At the r2SCAN+SOC level, NbMnGe (space group I4/mmm) shows a m_orb(Nb) for M ∥ c of 0.003 μ_B and an orbital moment of Nb for a-axis magnetisation of -0.006 μ_B. At the r2SCAN level, tetragonal AlPdY2 (space group P4/mmm) shows a plasma energy of 4.23 eV, an RMS Fermi velocity of 5.51 ×10⁵ m/s, a product of resistivity and mean free path of 16.0 ×10⁻¹⁶ Ω m², a minimum plasma frequency of 4.12 eV, a highest plasma frequency ωp in any direction of 4.45 eV and a figure of merit ρλ along the optimal transport axis of 14.5 ×10⁻¹⁶ Ω m². At the r2SCAN level, ω-Al7Cu2Ir(112) surface shows a specific surface energy of 1.37 J m⁻². According to r2SCAN, Ti2WIn (space group Fm-3m) has a magnetic moment per atom of 0.00 μ_B/atom. At the r2SCAN+rVV10 shifted to the HSE06 gap level, As2P (space group C2/m) shows a refractive index at 14° from [001] at a wavelength of 589 nm of 3.59, a n (E ∥ b, λ = 589 nm) of 3.81 and a refractive index n at 42° from [100] (λ = 589 nm) of 4.15. At the r2SCAN+U+rVV10 level, Tl2CuI2F2 (space group P-1) shows an I 5p orbital occupancy per atom of 5.3, a VBM-referenced center of mass of the occupied I 5p partial DOS of -1.55 eV, a F 2p orbital occupancy per atom of 5.6 and a VBM-referenced center of mass of the occupied F 2p partial DOS of -4.27 eV. At the r2SCAN+rVV10 level, tetragonal SnIn2Te(001) surface (space group I-42d) (terminated by a half-occupied layer of In, with SnTe beneath) shows a scalar surface stress ½ Tr f (positive if tensile) of 1.2 N/m. At the r2SCAN+rVV10 level, Cs6AuH3F2 (space group C2/m) shows a principal component of the electric field gradient at the fluorine site of -0.135 ×10²¹ V/m² and an EFG asymmetry parameter η at the F site of 0.02. According to r2SCAN, tetragonal Ni9Zr2Hf (space group P4/mmm) has a real part ε1 of the complex permittivity for 633 nm light of 18 and an ε2 at 633 nm of 43. According to r2SCAN+rVV10, C2/c Cu6Sn5(100) on Pm-3m KTaO3(110) has a shortest film–substrate distance of 1.95 Å and an interface dipole of 0.57 eV. At the r2SCAN level, monoclinic Ni5Sb2 (space group C2/m) shows a ⟨V_Bader⟩(Ni) of 11.5 Å3 and a ⟨V_Bader⟩(Sb) of 17.8 Å3. At the PBEsol level, cubic Ni5V (space group F-43m) shows a lowest zone-center optical phonon frequency (negative if imaginary) of 46.43 cm⁻¹.